Calculated properties

compound & symmetry & system & theory & remark & result & measured \\
\hline
HfAl3 & I4/mmm & on the lattice of TiAl3 & GGA-PBEsol & doubtful & resistivity from phonons at 300 K (along c) 8.297 μΩ cm & - \\
Cu$_2$AgRh & P3m1, trigonal & - & GGA-PBEsol & doubtful & resistivity from phonons at 300 K (along c) 12.07 μΩ cm & - \\
CuRu & P$\bar{6}$m2, hexagonal & - & GGA-PBEsol & - & resistivity from phonons at 300 K (along c) 17.93 μΩ cm; electron-phonon coupling constant λ 0.652 & - \\
Be & P63/mmc & -2.4% uniaxial strain along [0001] & r2SCAN meta-GGA & - & resistivity from phonons at 300 K (along c) 3.533 μΩ cm; electron-phonon coupling constant λ 0.177; electrons' mean free path at 300 K 64.96 nm & unstrained Be (P63/mmc): resistivity = 3.57 μΩ cm (along c, 298 K), electron–phonon coupling constant = 0.23 (by McMillan's formula, from measured Tc with mu* = 0.13) \\